Rh2ZnPdBi8 (space group I4/mmm) by DFT (PBEsol) => unit-cell volume (Z = 2) 610.3 Å³
ReNi7 (space group P-6m2) by DFT (PBEsol) => unit-cell volume 86.83 Å³, number of atoms in the cell 8
CdBiP (space group C2) by DFT (LDA) => unit-cell volume 313.2 Å³, number of formula units Z 4
Ag2SiS3 (space group Cmc21) by hybrid DFT (HSE06) => unit-cell volume (24 atoms) 518.6 Å³
NbRh2Zn (space group I4/mmm) by WC => unit-cell volume (Z = 2) 115.8 Å³
NaAlSnTe4 (space group I-4) by AM05 => unit-cell volume (Z = 2) 524.5 Å³, volume per atom 37.46 Å³
MgHg2SSe2 (space group P3m1) by PET-OMat-S (machine-learned potential) => unit-cell volume (Z = 1) 134.9 Å³, volume per atom 22.48 Å³
CsKNH5 (space group Cm) by hybrid DFT (HSE06) => unit-cell volume (16 atoms) 298.5 Å³, volume per atom 18.65 Å³